Compound	Space group	Functional	Spin magnetisation [T]
RbVP₂O₇	P2₁/c	r2SCAN + spin-orbit coupling	0.15
Y₂MnRu₅B₂	P4/mbm	r2SCAN + spin-orbit coupling	0.18